ZnAuF6 in #14 / r²SCAN shifted to the HSE06 gap / long-wavelength refractive index: 1.94 / electronic contribution to the dielectric constant: 3.75 / refractive index at a wavelength of 589 nm: 2.15 / optical birefringence (λ → ∞): 0.064 / 589 nm birefringence: 0.129 / E_onset (direct absorption, α = 1/μm): 2.30 eV
Ca2RuN2 in #139 / MS-B86bl (remark: doubtful) / electronic DOS in a window of about ±0.2 eV centered on the Fermi energy: 0.373 states/eV per atom
V12Al3Sb in #47 / r²SCAN / nearest-neighbour V–V distance: 2.29 Å / nearest-neighbour V–Al distance: 2.65 Å / nearest-neighbour V–Sb distance: 2.73 Å
CaPtGe in #14 / r²SCAN / Drude plasma energy ħΩ_p: 2.69 eV / RMS Fermi velocity: 5.30 ×10⁵ m/s / figure of merit ρ_0λ: 37.7 ×10⁻¹⁶ Ω m² / lowest Drude plasma frequency: 2.09 eV / largest intraband plasma frequency: 3.12 eV / resistivity–mean free path product along the best axis: 30.6 ×10⁻¹⁶ Ω m²
MgInTeI in #160 / HSE06 / calculated E_g (direct): 2.52 eV / calculated band gap with SOC: 1.80 eV
CaSb2 in P21/m, (001) surface, ending in Ca over Sb / r²SCAN+rVV10 / WF: 3.87 eV
tribarium tungstate in #148, 300 K / r²SCAN / phonon frequency below which 50% of the heat is carried for a grain size of 100 nm: 40 cm⁻¹ / phonon frequency below which 90% of the heat is carried for a grain size of 100 nm: 128 cm⁻¹
Cd2Zn4S5Te in #143, -3% biaxial strain parallel to (0001) / evGW0@r²SCAN / calculated band gap E_g: 2.92 eV
MgNiIr4Ga2 in P4/mmm / r²SCAN / small-sphere absorption in water over the 400–700 nm range: 13 μm²/μm³ / small-sphere absorption in water over the 700–1350 nm range: 4.7 μm²/μm³
Nb3Fe8Al in #156 / r²SCAN / atomic volume: 13.5 Å3/atom
K4Mg3MnF12 in Im-3m / r²SCAN+U shifted to the HSE06 gap / long-wavelength refractive index: 1.43 / electronic contribution to the dielectric constant: 2.04 / refractive index at a wavelength of 589 nm: 1.43 / constringence: 110 / E_onset (direct absorption, α = 1/μm): 8.24 eV / calculated energy difference ΔE (absorption onset minus band gap): 2.25 eV
LaMn4P12 in #204 / r²SCAN / density: 4.78 g/cm3
Pb2MgTeO6 in Fm-3m, (110) surface, ending in 2 O over Pb2MgTeO2 / r²SCAN / Δz of surface O (positive away from the slab center): -0.07 Å
ZrPtNiCd in #216 / PBEsol / electronic DOS in a window of about ±0.4 eV centered on the Fermi energy: 0.673 states/eV per atom
Ca3MgSn2 in #72, 300 K / r²SCAN / median mean free path (MFP) of heat-conducting phonons: 27 nm / median velocity of the phonons responsible for heat conduction: 2.4 km s⁻¹ / median lifetime of the phonons responsible for heat conduction: 10 ps
GeSi5 in #156, +2.4% uniaxial strain parallel to [11-20] / B3LYP / calculated band gap E_g: 1.24 eV
α-Al2O3 in R-3c, C on Al's site next to Ga on Al's site / HSE06 / net spin magnetic moment m_s at defect charge +3: 2 Bohr magnetons / net spin magnetic moment m_s at defect charge +2: 1 Bohr magnetons / net spin magnetic moment m_s at defect charge +1: 0 Bohr magnetons
Na2MnThSe4 in #10 / r²SCAN+rVV10 / E above hull: 41 meV atom⁻¹ / energy of cohesion: 4.37 eV per atom / density: 5.41 g/cm3 / formation energy E_f calculated with spin–orbit coupling (SOC): -1.511 eV per atom
KBaCu2Sb2 in #164 / r²SCAN+rVV10 / bulk modulus B_0: 40 GPa
Y6ZnTe2 in #62 / r²SCAN+rVV10 / DOS at E_F with SOC: 0.57 per eV per atom
phosphorus trifluoride in #40 / G0W0+BSE / binding energy of the first direct exciton: 2.865 eV / first bright exciton energy E_X: 7.584 eV / index of refraction at 589 nm (excitons included): 1.398
ε-Ag3Sn in #59, +1.5% strain along [010], no Poisson relaxation / r²SCAN / electronic DOS in a window of about ±0.2 eV centered on the Fermi energy: 0.253 states/eV per atom / total energy per atom referenced to zero strain: 1.627 meV atom⁻¹ / applied uniaxial stress (σ > 0 for tension): 1.681 GPa
Sc6Ni2Si in #71 / r²SCAN / bulk modulus B_0: 82 GPa
MgCd7Te8 in F-43m, Te on Cd's site, site 4b at 0.5 0.5 0.5 / HSE06 (remark: further charges may be stable) / (+2/+1) defect level above the top of the valence band: 0.25 eV / (+2/+1) defect level below the bottom of the conduction band: 1.51 eV / (+1/0) defect level above the top of the valence band: 0.57 eV / (+1/0) defect level below the bottom of the conduction band: 1.19 eV / (0/−2) defect level above the top of the valence band: 1.53 eV / (0/−2) defect level below the bottom of the conduction band: 0.23 eV